Computed values

Task: estimate the LDA result for Ge3S2Se3Te (P3m1).
Answer: unit cell volume 193.3 Å³ and number of formula units Z 1

Q: What does r2SCAN give for O4SnTi (P2/c)?
A: The unit-cell volume (Z = 2) is 132.2 Å³.

Task: estimate the PBEsol result for Ni6PdPt (Pmm2).
Answer: volume of the unit cell 92.77 Å³ and number of atoms in the cell 8

Task: estimate the PBE result for FeHgNd4 (F-43m).
Answer: unit cell volume 2640 Å³, number of atoms in the cell 96 and volume per atom 27.50 Å³

Q: What does r2SCAN give for Pd5TlY (Cmmm)?
A: The cell volume is 485.2 Å³ and the number of atoms in the cell is 28.

Task: estimate the LDA result for I4Pb (P-43m).
Answer: unit cell volume (Z = 1) 201.1 Å³

Task: estimate the PBEsol result for AgAuCl6 (P312).
Answer: unit cell volume 181.9 Å³ and number of formula units Z 1

Task: estimate the r2SCAN result for Zr2TaB6 (P6/mmm).
Answer: unit cell volume (9 atoms) 88.65 Å³

Q: What does r2SCAN give for Ba3Ca2Mo2O12Sr (P-4m2)?
A: The unit cell volume is 291.6 Å³ and the number of formula units Z is 1.

Q: What does r2SCAN give for ordered Ta0.5Nb0.5Ir3 (P-6m2)?
A: The unit-cell volume (8 atoms) is 119.0 Å³ and the volume per atom is 14.88 Å³.

Q: What does r2SCAN-L give for MgScPtAu (F-43m)?
A: The unit cell volume is 282.9 Å³ and the number of formula units Z is 4.

Task: estimate the PBE+D3(BJ) result for BrOTi (Pmmn).
Answer: unit cell volume 106.1 Å³ and number of atoms in the cell 6